crystal, symmetry, functional, area-averaged γ of the equilibrium crystal shape (ECS) [J m-2], fraction of the Wulff shape covered by the predominant {hkl} family [%], particle flatness (Wulff model), elongation of the Wulff shape, sphericity (Wulff construction), formation energy at a particle size of 5 nm [eV atom⁻¹]
orthorhombic CoPSe, Pbca, PBEsol, 1.13, 43, 1.43, 1.13, 0.85, -0.439
orthorhombic K2SiO3, Cmce, r²SCAN, 0.36, 50, 1.36, 2.31, 0.74, -2.482